compound  symmetry  theory  result
tungsten tetrachloride  P1̄, triclinic  r²SCAN+U+rVV10  gap slope with pressure -53.1 meV/GPa; calculated gap slope with log volume 0.88 eV; calculated least direct gap slope with log volume 0.89 eV; log moment slope with log volume 0.09; hydrostatic bulk modulus 16.7 GPa
Sr3Mn2Cu2As4  P-3m1  r²SCAN  gap slope with pressure -34.0 meV/GPa; calculated gap slope with log volume 2.04 eV; calculated least direct gap slope with log volume -4.76 eV; log moment slope with log volume 0.24; hydrostatic bulk modulus 60.0 GPa
Ba₂TeSe  R3̄m, rhombohedral  r²SCAN+rVV10  gap slope with pressure -53.7 meV/GPa; calculated gap slope with log volume 1.94 eV; calculated least direct gap slope with log volume 2.03 eV; hydrostatic bulk modulus 36.1 GPa
AgV₂O₆  P1̄, triclinic  r²SCAN  gap slope with pressure -28.4 meV/GPa; calculated gap slope with log volume 2.40 eV; calculated least direct gap slope with log volume 0.66 eV; log moment slope with log volume 1.59; hydrostatic bulk modulus 84.4 GPa
ZnMnSnO₄  Imma, orthorhombic  r²SCAN+U  gap slope with pressure 5.1 meV/GPa; calculated gap slope with log volume -0.77 eV; calculated least direct gap slope with log volume -0.74 eV; log moment slope with log volume 0.08; hydrostatic bulk modulus 150 GPa
K₃AlP₂  P1̄, triclinic  r²SCAN+rVV10  gap slope with pressure 43.5 meV/GPa; calculated gap slope with log volume -0.95 eV; calculated least direct gap slope with log volume -0.95 eV; hydrostatic bulk modulus 21.9 GPa
Ag₃RhF₆  C2/m, monoclinic  r²SCAN  gap slope with pressure -32.0 meV/GPa; calculated gap slope with log volume 1.67 eV; calculated least direct gap slope with log volume 1.67 eV; hydrostatic bulk modulus 52.0 GPa
Y₃Si₃O₁₀F  P2₁/c, monoclinic  r²SCAN  gap slope with pressure 34.3 meV/GPa; calculated gap slope with log volume -4.44 eV; calculated least direct gap slope with log volume -4.47 eV; hydrostatic bulk modulus 129 GPa
double perovskite Sr₂MnTeO₆  P2₁/c, monoclinic  r²SCAN+U  gap slope with pressure -10.2 meV/GPa; calculated gap slope with log volume 1.37 eV; calculated least direct gap slope with log volume 1.37 eV; log moment slope with log volume 0.08; hydrostatic bulk modulus 134 GPa
AgAuCr2Se4  P-6m2  r²SCAN  gap slope with pressure -21.5 meV/GPa; calculated gap slope with log volume 1.26 eV; calculated least direct gap slope with log volume 3.99 eV; log moment slope with log volume 0.56; hydrostatic bulk modulus 58.5 GPa
Ag₂CdSiS₄  I4̄2m, tetragonal  r²SCAN  gap slope with pressure 47.5 meV/GPa; calculated gap slope with log volume -3.04 eV; calculated least direct gap slope with log volume -2.63 eV; hydrostatic bulk modulus 64.0 GPa
CaLu₂O₄  Cmcm, orthorhombic  r²SCAN  gap slope with pressure -24.3 meV/GPa; calculated gap slope with log volume 3.45 eV; calculated least direct gap slope with log volume 3.13 eV; hydrostatic bulk modulus 142 GPa